Simulation summary

HgZn4S5 (space group R3m) was studied in Stillinger-Weber (force field), where its cell volume (hexagonal axes) equals 624.0 Å³ and its number of formula units Z equals 3.

Within r2SCAN+U, K3Ni(CO3)(PO4) (space group Pmmn) is found to have a unit cell volume of 353.3 Å³, a number of formula units Z of 2 and a volume per atom of 13.59 Å³.

cubic barium silicide was studied in DFT-r2SCAN, where its unit-cell volume (Z = 4) equals 305.5 Å³.

Within rVV10, CBrN (space group Pmmn) is found to have a cell volume (6 atoms) of 128.1 Å³ and a volume per atom of 21.36 Å³.

Within DFT-r2SCAN, InGaPSb (space group Cm) is found to have a cell volume V of 434.4 Å³ and a number of formula units Z of 4.

Within PET-MAD-S 1.6 (machine-learned potential), CdHg2SeTe2 (space group Cmc2_1) is found to have a volume of the unit cell (24 atoms) of 800.1 Å³.

Within PET-OMAD-S (machine-learned potential), CsAlSi (space group P6_3/mmc) is found to have a conventional cell volume (6 atoms) of 190.4 Å³ and a volume per atom of 31.73 Å³.

Ta4RuRh3Ga2Al2 (space group Imm2) was studied in DFT-r2SCAN, where its volume of the conventional unit cell (24 atoms) equals 362.6 Å³.

Within DFT-r2SCAN, magnesium germanium diarsenide (MgGeAs2) (space group Pna2_1) is found to have a cell volume V (16 atoms) of 395.8 Å³.

Within DFT-r2SCAN, Ti2CoNiRh2Al2 (space group P-4m2) is found to have a cell volume V of 106.8 Å³ and a number of atoms in the cell of 8.

Hf4Al2CN (space group P-3m1) was studied in PET-MAD-S 1.6 (machine-learned potential), where its unit cell volume equals 128.0 Å³, its number of atoms in the cell equals 8 and its volume per atom equals 16.01 Å³.

Within DFT-HSE06, Al3BP3As (space group Pmm2) is found to have a unit-cell volume of 298.9 Å³ and a number of atoms in the cell of 16.

Ra3SrCa2Se3Te3 (space group Cm) was studied in PET-MAD-S 1.6 (machine-learned potential), where its volume of the unit cell (Z = 2) equals 887.8 Å³ and its volume per atom equals 36.99 Å³.

Ta4In (space group C2/m) was studied in PET-MAD-S 1.6 (machine-learned potential), where its unit cell volume equals 186.4 Å³ and its number of formula units Z equals 2.

Within SevenNet-0 (machine-learned potential), MgCr5Te8 (space group F-43m) is found to have a unit cell volume of 1553 Å³ and a number of formula units Z of 4.

Within SevenNet-l3i5 (machine-learned potential), Bi2Rh2O7 (space group Fd-3m) is found to have a volume of the unit cell of 1124 Å³, a number of atoms in the cell of 88 and a volume per atom of 12.77 Å³.